[r2SCAN with HSE06 band edges] monoclinic Mg2HfO4 (C2/m), niobium substituting for hafnium: free-to-bound emission linewidth at room temperature (hole capture in charge state 0) = 0.75 eV
[r2SCAN with HSE06 band edges] rhombohedral Ca2Hf7O16 (R-3), aluminum substituting for hafnium, 18f (0.0, 0.37, 0.89): emission bandwidth at room temperature for electron capture by a center of charge 0 = 0.72 eV
[r2SCAN+rVV10 with HSE06 band edges] tetragonal ordered Mg0.4Cd0.6Se (I-4m2), vacancy on the magnesium sublattice: emission bandwidth at room temperature for electron capture by a center of charge -1 = 0.41 eV
[r2SCAN with HSE06 band edges] alpha-La2W2O9, hydrogen at an interstitial site: free-to-bound emission linewidth at room temperature (hole capture in charge state 0) = 0.68 eV
[r2SCAN with HSE06 band edges] wolframite-type MgWO4, chlorine substituting for oxygen, 4g (0.28, 0.39, 0.06) (remark: further charges may be stable): free-to-bound emission linewidth at room temperature (hole capture in charge state 0) = 0.65 eV
[r2SCAN+rVV10 with HSE06 band edges] guanajuatite (Bi2Se3), vanadium substituting for bismuth, Wyckoff position 4c at (0.34, 0.25, 0.96): emission bandwidth at room temperature for electron capture by a center of charge +1 = 0.35 eV
[r2SCAN+rVV10 with HSE06 band edges] hexagonal ZrS2 (P6_3mc), vanadium substituting for zirconium: emission bandwidth at room temperature for electron capture by a center of charge 0 = 0.40 eV
[r2SCAN with HSE06 band edges] tetragonal BeO (P4_2/mnm), oxygen interstitial: free-to-bound emission linewidth at room temperature (hole capture in charge state -1) = 1.10 eV
[r2SCAN with HSE06 band edges] monoclinic wolframite ScNbO4, magnesium substituting for scandium (remark: further charges may be stable): emission bandwidth at room temperature for electron capture by a center of charge 0 = 0.70 eV
[r2SCAN with HSE06 band edges] monoclinic SrYF5 (C2/c), sulfur substituting for fluorine, Wyckoff position 4e at (0, 0.88, 0.25) (remark: further charges may be stable): emission bandwidth at room temperature for electron capture by a center of charge 0 = 0.76 eV
[r2SCAN+rVV10 with HSE06 band edges] tetragonal Ba2OTe (P4/nmm), tellurium interstitial: emission bandwidth at room temperature for electron capture by a center of charge +1 = 0.40 eV
[r2SCAN with HSE06 band edges] tetragonal Rb2Cu2TiS4 (P4_2/mcm), titanium-on-copper antisite defect: free-to-bound emission linewidth at room temperature (hole capture in charge state 0) = 0.29 eV
[HSE06] Si2ON2 (Cmc21), Cu on Si's site: emission bandwidth at room temperature for electron capture by a center of charge -1 = 0.66 eV
[r2SCAN+rVV10 with HSE06 band edges] BaS2 (C2/c), P on S's site: free-to-bound emission linewidth at room temperature (hole capture in charge state -1) = 0.41 eV
[r2SCAN with HSE06 band edges] monoclinic HfMo2O8 (C2/c), promethium substituting for hafnium: emission bandwidth at room temperature for electron capture by a center of charge 0 = 0.70 eV
[r2SCAN with HSE06 band edges] monoclinic Lu2Ti4O11 (C2/c), nitrogen substituting for oxygen, Wyckoff position 4e at (0, 0.68, 0.25) (remark: further charges may be stable): emission bandwidth at room temperature for electron capture by a center of charge 0 = 0.69 eV
[r2SCAN+rVV10 with HSE06 band edges] orthorhombic CsTmZnSe3 (Cmcm), zinc-on-thulium antisite defect: emission bandwidth at room temperature for electron capture by a center of charge 0 = 0.49 eV
[r2SCAN+rVV10 with HSE06 band edges] hexagonal ordered WSe0.5S1.5 (P-6m2), vacancy on the sulfur sublattice, 2g (0, 0, 0.31): free-to-bound emission linewidth at room temperature (hole capture in charge state -1) = 0.17 eV
[r2SCAN with HSE06 band edges] monoclinic Ca4Ta2O9 (P2_1/c), lanthanum substituting for calcium, Wyckoff position 4e at (0.29, 0.5, 0.77) (remark: further charges may be stable): free-to-bound emission linewidth at room temperature (hole capture in charge state 0) = 0.65 eV
[r2SCAN with HSE06 band edges] monoclinic LiTiF5 (C2/c), tantalum substituting for titanium (remark: further charges may be stable): free-to-bound emission linewidth at room temperature (hole capture in charge state 0) = 0.82 eV
[r2SCAN with HSE06 band edges] hexagonal La3MgAlS7 (P6_3), nitrogen substituting for sulfur, 2b site (1/3, 2/3, 0.78) (remark: further charges may be stable): emission bandwidth at room temperature for electron capture by a center of charge 0 = 0.43 eV
[r2SCAN with HSE06 band edges] TiGeO4 (Cmmm), O vacancy, site 4h at 0.2 0 0.5 (remark: further charges may be stable): free-to-bound emission linewidth at room temperature (hole capture in charge state +1) = 0.56 eV
[r2SCAN with HSE06 band edges] tetragonal CaSeO4 (I4_1/a), vacancy on the oxygen sublattice (remark: further charges may be stable): emission bandwidth at room temperature for electron capture by a center of charge +2 = 1.01 eV